DFT results

rhombohedral Cd7S4Se3 (No. 160) by PET-OMAD-S+D3(BJ) (machine-learned potential) -> volume of the conventional unit cell (hexagonal axes, 42 atoms) 1065 Å³
orthorhombic NaAuO2 (No. 63) by DFT-r2SCAN -> volume of the conventional unit cell (Z = 4) 233.1 Å³
rhombohedral CuGePS (No. 160) by HSEsol -> volume of the conventional unit cell (hexagonal axes) 220.2 Å³, number of formula units Z 3
orthorhombic In2GaAs3 (No. 44) by DFT-PBEsol -> volume of the conventional unit cell (Z = 2) 315.5 Å³
monoclinic BaIn2As2 (No. 11) by r²SCAN+rVV10 -> volume of the conventional unit cell (20 atoms) 583.8 Å³
tetragonal TbRh2Ge2 (No. 139) by DFT-PBEsol -> volume of the conventional unit cell 171.3 Å³, number of formula units Z 2
cubic LaAgZn2 (No. 225) by DFT-PBEsol -> volume of the conventional unit cell (Z = 4) 318.3 Å³
rhombohedral Al2PSb (No. 160) by DFT (LDA) -> volume of the conventional unit cell (hexagonal axes) 287.9 Å³, number of atoms in the cell 12, volume per atom 23.99 Å³
cubic PtPb2 (No. 225) by DFT-r2SCAN -> volume of the conventional unit cell 308.4 Å³, number of atoms in the cell 12
orthorhombic TbNiSi2 (No. 63) by DFT-r2SCAN -> volume of the conventional unit cell 258.7 Å³, number of atoms in the cell 16
orthorhombic MnNF (No. 65) by DFT-PBEsol -> volume of the conventional unit cell (12 atoms) 123.3 Å³
Sr4ZnO5 (Pnma) by DFT-r2SCAN -> volume of the conventional unit cell (Z = 4) 654.4 Å³, volume per atom 16.36 Å³
orthorhombic TaNb2P3 (No. 43) by MACE-MPA-0 (machine-learned potential) -> volume of the conventional unit cell 744.8 Å³, number of formula units Z 8, volume per atom 15.52 Å³
tetragonal Cs2ScCuP2 (No. 115) by r²SCAN+rVV10 -> volume of the conventional unit cell 162.1 Å³, number of atoms in the cell 6, volume per atom 27.01 Å³
cubic NbTa2Mo (No. 225) by DFT-r2SCAN -> volume of the conventional unit cell (Z = 4) 276.1 Å³, volume per atom 17.26 Å³
monoclinic Cd2AsP3 (No. 5) by DFT-r2SCAN -> volume of the conventional unit cell 277.5 Å³, number of formula units Z 2